Calculated properties

Er3Pd7P4 (C2/m) by r2SCAN => CIE 1976 lightness 71, a* 1, b* (CIELAB color) -1, chroma C* 2
TiNbSn<sub>4</sub> (I4/mcm) by r2SCAN => CIE 1976 lightness 75, a* 0.00, b* (CIELAB color) 0.00, chroma C* 0.00
La<sub>5</sub>P<sub>4</sub>S (I4/mmm) by r²SCAN+rVV10 => CIE 1976 lightness 62, a* 1, b* (CIELAB color) 2, chroma C* 2
Sc<sub>5</sub>Pd<sub>2</sub>Ga<sub>5</sub> (Immm) by r2SCAN => CIE 1976 lightness 78, a* 0.00, b* (CIELAB color) 0.00, chroma C* 0.00
Ba<sub>2</sub>MgIn<sub>6</sub> (P-3m1) by r2SCAN => CIE 1976 lightness 84, a* -1, b* (CIELAB color) 3, chroma C* 3
Nb<sub>3</sub>Ru<sub>2</sub>Au (P4/mmm) by r2SCAN => CIE 1976 lightness 81, a* 1, b* (CIELAB color) 1, chroma C* 2
CaRhAs (P2<sub>1</sub>3) by r2SCAN => CIE 1976 lightness 75, a* 5, b* (CIELAB color) 1, chroma C* 5
Ca<sub>2</sub>Os<sub>2</sub>Ge<sub>2</sub>C (C2/m) by r2SCAN => CIE 1976 lightness 69, a* 0.00, b* (CIELAB color) -3, chroma C* 3
GaTh<sub>4</sub>Se<sub>3</sub> (Pm-3m) by r²SCAN+rVV10 => CIE 1976 lightness 73, a* 1, b* (CIELAB color) 6, chroma C* 6
SrSc<sub>2</sub>Pt<sub>9</sub> (R-3m) by r2SCAN => CIE 1976 lightness 84, a* 1, b* (CIELAB color) 5, chroma C* 5
Mg<sub>2</sub>PdGa<sub>2</sub> (C2/m) by r2SCAN => CIE 1976 lightness 84, a* 2, b* (CIELAB color) 5, chroma C* 5
Gd<sub>2</sub>PtAl<sub>6</sub>Si<sub>4</sub> (R-3m) by r2SCAN => CIE 1976 lightness 76, a* 2, b* (CIELAB color) 3, chroma C* 4
YAu<sub>3</sub>Zn<sub>2</sub> (P6<sub>3</sub>/mmc) by r2SCAN => CIE 1976 lightness 86, a* -2, b* (CIELAB color) 14, chroma C* 14
SrAg10Ga2 (Fmmm) by r2SCAN => CIE 1976 lightness 91, a* 0.00, b* (CIELAB color) 5, chroma C* 5
ScTa<sub>2</sub>B<sub>6</sub> (P6/mmm) by r2SCAN => CIE 1976 lightness 77, a* 1, b* (CIELAB color) 3, chroma C* 3
Sr2NiB10 (Pbam) by r2SCAN => CIE 1976 lightness 73, a* -2, b* (CIELAB color) 7, chroma C* 8
Cu<sub>3</sub>SiS<sub>4</sub> (I-42m) by r2SCAN => CIE 1976 lightness 45, a* 1, b* (CIELAB color) -10, chroma C* 10
PdPt<sub>3</sub>Ag<sub>2</sub> (P-3m1) by r2SCAN => CIE 1976 lightness 85, a* 2, b* (CIELAB color) 6, chroma C* 6
V<sub>3</sub>Fe<sub>2</sub>Pt<sub>3</sub> (Immm) by r2SCAN => CIE 1976 lightness 80, a* 0.00, b* (CIELAB color) -3, chroma C* 3
CoNiPt<sub>2</sub> (Cmmm) by r2SCAN => CIE 1976 lightness 84, a* 2, b* (CIELAB color) 1, chroma C* 2
SrRhIrP<sub>2</sub> (I-4m2) by r2SCAN => CIE 1976 lightness 68, a* 5, b* (CIELAB color) 4, chroma C* 7
Hf2VCr3 (R-3m) by r2SCAN => CIE 1976 lightness 82, a* 2, b* (CIELAB color) 3, chroma C* 4
SrCaAu<sub>2</sub>P<sub>2</sub> (P-3m1) by r2SCAN => CIE 1976 lightness 73, a* -2, b* (CIELAB color) 1, chroma C* 3
Sc3Ni2Al4 (P-6) by r2SCAN => CIE 1976 lightness 80, a* -2, b* (CIELAB color) 5, chroma C* 5
MgRh6SiAs3 (P-6m2) by r2SCAN => CIE 1976 lightness 75, a* 3, b* (CIELAB color) 1, chroma C* 3
BaSr<sub>4</sub>Al<sub>9</sub> (R-3m) by r2SCAN => CIE 1976 lightness 80, a* -3, b* (CIELAB color) 0.00, chroma C* 3
LaPdHg (P-62m) by r2SCAN => CIE 1976 lightness 77, a* 3, b* (CIELAB color) 14, chroma C* 14
Ba<sub>2</sub>InO<sub>4</sub> (I4/mmm) by r2SCAN => CIE 1976 lightness 41, a* 15, b* (CIELAB color) 0.00, chroma C* 15
Y<sub>8</sub>SiAs<sub>3</sub>Te<sub>4</sub> (R-3m) by r²SCAN+rVV10 => CIE 1976 lightness 61, a* 3, b* (CIELAB color) -4, chroma C* 5
UAs (Pm-3m) by r2SCAN => CIE 1976 lightness 75, a* 3, b* (CIELAB color) 3, chroma C* 4
La<sub>4</sub>PtSe<sub>2</sub>S (P2/m) by r²SCAN+rVV10 => CIE 1976 lightness 50, a* 22, b* (CIELAB color) -5, chroma C* 22
Cu7Zn3 (C2/m) by r2SCAN => CIE 1976 lightness 90, a* 2, b* (CIELAB color) 28, chroma C* 28